We ran r²SCAN on ThRuAl (Pnma) and found that its Ru quadrupolar coupling constant CQ (absolute value) is 108 MHz, its highest ν_NQR(Ru) is 30.1 MHz, its Al-site Vzz is -1.11 ×10²¹ V/m², its aluminum electric field gradient (EFG) asymmetry parameter is 0.21, its Al quadrupolar coupling constant CQ (absolute value) is 3.93 MHz and its highest ν_NQR(Al) is 1.17 MHz.
We ran r²SCAN on tetragonal InVRu2 (P4/mmm) and found that its V quadrupolar coupling constant CQ (absolute value) is 1.65 MHz, its highest ν_NQR(V) is 0.354 MHz, its In-site Vzz is -2.86 ×10²¹ V/m², its indium electric field gradient (EFG) asymmetry parameter is 0.00, its In quadrupolar coupling constant CQ (absolute value) is 53.3 MHz and its highest ν_NQR(In) is 8.89 MHz.
When orthorhombic Ru2BaGe2 (Fddd) is calculated with r²SCAN, the Ru quadrupolar coupling constant CQ (absolute value) is 59.5 MHz, the highest ν_NQR(Ru) is 16.7 MHz, the Ge-site Vzz is 13.5 ×10²¹ V/m², the germanium electric field gradient (EFG) asymmetry parameter is 0.71, the Ge quadrupolar coupling constant CQ (absolute value) is 64.1 MHz and the highest ν_NQR(Ge) is 10.2 MHz.
When trigonal MnAgSbCl6 (P-31c) is calculated with r²SCAN+U+rVV10, the Cl quadrupolar coupling constant CQ (absolute value) is 20.8 MHz and the highest ν_NQR(Cl) is 11.2 MHz.